DFT results

ZnInAsSe [R3m] / Boltzmann equation in r2SCAN+rVV10 / κ_L anisotropy (max/min) at 300 K from the r²SCAN phonon BTE 1.08 / lattice thermal conductivity along the least conductive direction at 300 K (BTE, r2SCAN) 9.84 W/(m K) / mean phonon Γ/ω (r2SCAN+vdW, 300 K) 1.6 % / average lattice thermal conductivity at 300 K from the Boltzmann transport equation with r2SCAN 10.10 W/(m K)
AgLa3O [#63] / Boltzmann equation in r2SCAN (remark: without scattering by electrons; metallic, and in good metals electrons carry most of the heat; the lattice part leaves out scattering by electrons, so may be too high) / κ_L anisotropy (max/min) at 300 K from the r²SCAN phonon BTE 1.55 / lattice thermal conductivity along the least conductive direction at 300 K (BTE, r2SCAN) 1.10 W/(m K) / isotropic average of the lattice thermal conductivity at 300 K at the r2SCAN level 1.5 W/(m K)